First-principles data

Compound & Space group & Method & Result \\
\hline
hexagonal Bi$_3$Zr$_5$P & P6$_3$/mcm & r2SCAN meta-GGA & unit cell volume 400.5 Å³; number of atoms in the cell 18 \\
monoclinic Si$_5$C$_2$Ge$_3$ & Cm & r²SCAN+rVV10 & unit cell volume 319.4 Å³; number of formula units Z 2 \\
tetragonal Ni$_3$Co$_4$ & I4/mmm & r2SCAN meta-GGA & unit cell volume 149.2 Å³; number of atoms in the cell 14 \\
rhombohedral InZnPTe & R3m & N12 & unit cell volume (hexagonal axes) 318.1 Å³; number of formula units Z 3; volume per atom 26.51 Å³ \\
GaAlP2 & P-4m2 & PET-OMat-S (machine-learned potential) & unit cell volume 83.52 Å³; number of atoms in the cell 4 \\
monoclinic SbAs$_7$S$_6$ & Pm & r²SCAN+D4 & unit cell volume (Z = 1) 388.4 Å³ \\
trigonal Co$_2$MgSrSi$_2$ & P-3m1 & DFT (PBEsol) & unit cell volume (Z = 1) 100.9 Å³; volume per atom 16.82 Å³ \\
Fe2PtPdGe2 & P4mm & WC & unit cell volume 82.74 Å³; number of formula units Z 1 \\